Compound	Symmetry	Method	DOS at E_F with SOC [per eV per atom]
orthorhombic Ba₂MnAlTe₅	Cmc2₁, no. 36	r²SCAN+rVV10	0.24
orthorhombic CoPtO₄	Fdd2, no. 43	r²SCAN+U	0.25
monoclinic Cs₂KPa₃S₈	Cm, no. 8	r²SCAN+rVV10	0.36
Fr2TlAgI6	Fm-3m	r²SCAN+rVV10	0.26